DFT results

Q: What does DFT (r2SCAN) give for the Sr-Rh-Cu compound SrRhCu₂ (R-3m)?
A: The EFG Vzz (Cu) is 4.24 ×10²¹ V/m², the copper electric field gradient (EFG) asymmetry parameter is 0.00, the Cu quadrupolar coupling constant CQ (absolute value) is 22.5 MHz and the highest nuclear quadrupole resonance frequency of copper is 11.3 MHz.

Task: estimate the DFT (r2SCAN) result for NdPt2Ge2 (I4/mmm).
Answer: mean net atomic charge of Nd from Bader analysis 1.68 e, mean net atomic charge of Pt from Bader analysis -0.95 e and mean net atomic charge of Ge from Bader analysis 0.11 e

Q: What does r2SCAN+U give for calcium niobium tungsten oxide (CaNbWO₆) (Pc)?
A: The ΘCW is -15 K.

Q: What does the study of doping limits (r2SCAN+rVV10, against HSE06's band edges) give for Ba₂Sr₂As₂O (I4/mmm)?
A: The E_CBM − E_pin for n-type doping is -1.06 eV, the p-type Fermi level limit above Ev is -0.54 eV and the doping limit (lesser of n-type and p-type) is -1.06 eV.

Q: What does DFT (r2SCAN) give for the Ta-Cr-Pt compound TaCrPt₁₄ (P4/mmm)?
A: The nearest-neighbour Cr–Pt distance is 2.74 angstrom, the first-neighbor distance r(Pt–Pt) is 2.74 angstrom and the nearest-neighbour Ta–Pt distance is 2.74 angstrom.

Q: What does r2SCAN + SOC give for the Fe-Co-Rh compound Fe₈Co₂Rh (C2/m)?
A: The net spin magnetization is 2.37 T.

Q: What does r2SCAN + SOC give for electron transport in Li(NH₃)B₃H₈ (Cc)?
A: The (PF/τ)_max (300 K) is 12 ×10¹⁰ W/(m K² s), the (PF/τ)_max (600 K) is 26 ×10¹⁰ W/(m K² s) and the (PF/τ)_max (900 K) is 32 ×10¹⁰ W/(m K² s).

Q: What does DFT (r2SCAN) give for zinc hexafluorostannate (Fm-3m)?
A: The me* (DOS) is 0.46 m_0, the electron effective density of states (Nc) at 300 K is 7.9e+18 cm⁻³, the mh is 1.5 m_0, the density of states effective mass of holes is 9.1 m_0, the Nv at 300 K is 6.9e+20 cm⁻³ and the ΔE(VB1–VB2) is 0.00 eV.

Task: estimate the r2SCAN+rVV10 result for C₈H₈BrNO₂ (P2₁/c).
Answer: ΔE_hull 284 meV atom⁻¹, E_coh per atom 4.83 eV/atom and D_calc 1.86 g/cm^3

Q: What does r2SCAN with HSE06 band edges give for niobium incorporated on the hafnium sublattice in hafnium zirconium oxide (Hf₇ZrO₁₆) (P1) (site 1a: 0.02 0.02 0.5)?
A: The ZPL (h⁺ capture at q = 0) is 3.75 eV, the dFC (hole capture, initial charge state 0) is 0.92 eV, the average phonon energy for hole capture in charge state 0 is 74 meV, the lower-bound Huang-Rhys factor for capture of a hole by the defect with charge 0 is 12.5 and the photoluminescence peak energy for radiative recombination of a valence-band hole with the defect in charge state 0 is 2.84 eV.

Q: What does r2SCAN+rVV10 give for rubidium copper chromium selenide (Rb₂CuCrSe₄) (Fddd)?
A: The nearest-neighbour Cr–Se distance is 2.28 angstrom, the nearest-neighbour Cu–Se distance is 2.39 angstrom and the nearest-neighbour Rb–Se distance is 3.45 angstrom.

Task: estimate the r2SCAN+rVV10 result for lithium cerium phosphide (Li₂CeP₂) (P-3m1) (temperature: 300, grain: 50).
Answer: max. principal κL (300 K, BTE, r2SCAN) 12.04 W/(m K), average lattice thermal conductivity κL at 300 K without isotope scattering (Boltzmann transport equation, r2SCAN) 10.75 W/(m K), four-phonon contribution to the total scattering rate of heat-carrying phonons at 300 K (BTE, r2SCAN) 4.7 %, r2SCAN BTE mean free path Λ50 at 50% thermal conductivity accumulation at 300 K 71.8 nm, r2SCAN phonon thermal conductivity in the a direction at 300 K from Boltzmann transport theory 12.04 W/(m K) and r2SCAN lattice thermal conductivity κL in the b direction at 300 K from the phonon Boltzmann equation 12.04 W/(m K)